With r²SCAN+rVV10, we obtain for Ag2TeSe2S (Cc, #9) an elastic stiffness constant C11 of 44.1 GPa, an elastic stiffness constant C12 of 25.2 GPa, an elastic stiffness constant C13 of 9.9 GPa, an elastic stiffness constant C22 of 73.5 GPa, an elastic stiffness constant C23 of 22.4 GPa and an elastic stiffness constant C33 of 29.9 GPa. With DFT-r2SCAN, we obtain for Y3Ni2PdIn3 (P-62m) a mean interband ε″ (800–2500 nm) of 26. With DFT-r2SCAN, we obtain for the (001) surface plane of Ta2NiP (P21/m, #11) (Ta-terminated, with P beneath) a Δz of surface Ta (positive away from the slab center) of -0.40 Å. Calculations on Eu6AsO12 (R-3) with DFT-r2SCAN yield a nearest-neighbour bond length d(As–O) of 1.88 Å and a nearest-neighbour bond length d(Eu–O) of 2.20 Å. Calculations on AgCuAl2Te4 (I-4) with r²SCAN+rVV10 shifted to the HSE06 gap yield a n⊥c (λ = 589 nm) of 3.14 and a refractive index n in the crystallographic c direction at λ = 589 nm of 3.16. With DFT-r2SCAN, we obtain for Mo5Cr4 (I4/mmm) (remark: The state that began with all its spins parallel has lost its moments, and lies 208 meV per spin above this order in r2SCAN, which is far less than parallel spins do in the model. So its spins don't follow the model, and none of these values can be relied on) a Néel temperature TN of 1850 K, a mean-field critical temperature of 2610 K, a Curie–Weiss temperature of -2250 K and a spin-wave bandwidth of 920 meV. Calculations on Pb3FeNb2O9 (P-3m1) (on the lattice of Ba3FeNb2O9) with PBEsol+DMFT yield a largest persistent d-electron local moment in the paramagnet of 3.812 μB and a largest unscreened (instantaneous) d-shell local moment of 3.845 μB. Calculations on Mn2PtNi9 (P-3m1, #164) with DFT-HSE06 yield a calculated band-gap energy of 0.00 eV. Calculations on I-42d ZnSnAs2(100) on F-43m AlAs(100), fit 2 with DFT-HSE06 (remark: not checked against measurements) yield a valence band offset Ev(ZnSnAs2) − Ev(AlAs) of 0.65 eV and a conduction band offset Ec(ZnSnAs2) − Ec(AlAs) of -0.67 eV. Calculations on RuGe2 (C2/m, #12) with DFT-r2SCAN (remark: without LO-TO splitting) yield a maximum zone-center phonon frequency (no LO-TO splitting) of 331 cm^-1. With HSE06+BSE, we obtain for CoAlO3 (R-3, #148) (in the TiAlO3 lattice) an EX (lowest bright state) of 3.661 eV. With DFT-r2SCAN, we obtain for the (013) surface plane of VCoP (Pnma, #62) a work function Φ of 4.26 eV.